Calculated properties

orthorhombic BaO₆SrTi₂ (Pmma), 2 + 2 superlattice; PBEsol; mean bond length at the Sr site for 12-fold coordination 2.766 Å